According to PET-OMat-S (machine-learned potential), Ag₂SiSe₃ (C2/c, No. 15) has a lowest zone-centre optic mode frequency (negative when imaginary) of -36.44 1/cm.
According to r2SCAN with spin–orbit coupling, electrons as charge carriers in K₂Cu₂ThS₄ (C2/m, No. 12) (remark: The undoped crystal's own electrons and holes change the coefficient by 10 μV/K or more up to 10¹⁸ per cm³ at 900 K, and the second set's often at heavier doping and lower temperature too. Those values hang on the gap, and on giving electrons and holes the same relaxation time. r2SCAN usually makes a gap too narrow. HSE06 gives these bands a gap of 1.95 eV) has a thermoelectric power at 600 K and a carrier density of 1e+18 cm⁻³ of -626 uV/K, a thermoelectric power at 600 K and a carrier density of 1e+19 cm⁻³ of -428 uV/K, a thermoelectric power at 600 K and a carrier density of 1e+20 cm⁻³ of -232 uV/K and a thermoelectric power at 600 K and a carrier density of 1e+21 cm⁻³ of -57 uV/K.
According to r2SCAN+U, CoAlO₃ (R3̄, No. 148) has an upper limit of the phonon spectrum of 804 1/cm, an ω_LO,max at Γ of 804 1/cm, a phonon band centre of 488 1/cm, a Debye temperature from the first moment of the phonon density of states of 936 K, a maximum phonon gap of 0 1/cm and an E_ZPE of 90.7 meV atom⁻¹.
According to r2SCAN meta-GGA, Na₂W₄O₁₃ (P1̄, No. 2) has a calculated smallest direct gap of 3.41 eV.
According to HSE06 hybrid DFT, Ni on Ca's site in SrCa2O3 (P-3m1) has a charge-state transition level (2+/+) referenced to the VBM of 0.10 eV, a charge-state transition level (2+/+) under the CBM of 4.90 eV, a charge-state transition level (+/0) referenced to the VBM of 0.56 eV, a charge-state transition level (+/0) under the CBM of 4.44 eV, a charge-state transition level (0/-) referenced to the VBM of 3.78 eV and a charge-state transition level (0/-) under the CBM of 1.23 eV.
At the r2SCAN+U level, CeH2CP2O6 (C2/m) shows an rms displacement of O along the a axis at 298 K of 0.108 Å, a u_rms(O) along b at 298 K of 0.102 Å and a u_rms of O along c at 298 K of 0.103 Å.
At the r2SCAN meta-GGA level, Ti₈CoAg₃ (P4/mmm, No. 123) shows a logarithmic volume derivative of the magnetic moment of 2.14 and a bulk modulus of 125 GPa.
According to r2SCAN+rVV10, C9H10N2O5 (P-1) has a pressure coefficient of the band gap dE_g/dP of -131 meV/GPa, a calculated V(dE_g/dV) of 1.80 eV, a calculated a_V (lowest direct gap) of 1.82 eV and a bulk modulus of 13.8 GPa.